Q: What does r²SCAN give for Zr4CuO2 (Cmcm)?
A: The relative width of the superconducting gap distribution on the Fermi surface (r2SCAN functional) is 86 %, the r2SCAN superconducting coherence length in the clean limit is 216 nm, the defect-free London length λ_L with the r2SCAN functional is 73 nm, the λ⟨ω²⟩ (r2SCAN) is 334 meV², the Allen-Dynes logarithmic average frequency ω_ln calculated with the r2SCAN functional is 19.5 meV and the pair-breaking current density in the absence of defects is 8.8 MA/cm².